Computed values

Formula; Symmetry; Functional; Remark; ScAsTe–LaAsTe mixing energy (Pnma endmembers as reference) [meV per atom]
ScLa3As4Te4; Pm, monoclinic; vdW-DF3-opt2; doubtful: it includes the strain energy of another functional's geometry; 20.13